Calculated properties

Compound; Space group; System; Method; Remark; Result
PrFe4Sb12 (praseodymium iron antimonide); Im-3, #204; (111) surface, Fe (out of 4 Fe) termination above 3 Sb (out of PrSb6) and 3 Sb; r2SCAN meta-GGA; -; vacuum work function 4.30 eV
NdP5 (neodymium phosphide); P21/m, #11; -; r2SCAN shifted to the HSE06 gap; 4f levels left out; "computed absorption threshold measured from the band-gap energy 0.90 eV; optical absorption edge at 10 μm⁻¹ (direct transitions only) 2.22 eV; coefficient of direct absorption for 589 nm light 8.1 per μm; photovoltaic efficiency limit of a 0.5 μm film from direct optical transitions 7.2 %"
NiSe4S2Br2; P-1; -; r2SCAN+rVV10; -; computed band gap 0.91 eV
C1 O1 Ti2; I41/amd, #141; -; DFT (PBEsol); -; "min. optical phonon freq. at Γ (imag. as negative) 230.3 1/cm; ρab (phonon-limited, 300 K) 13.70 μΩ cm; phonon-limited resistivity along the c axis at room temperature 54.87 μΩ cm; electron-phonon coupling constant λ 0.597; mean free path le of conduction electrons at room temperature 5.376 nm"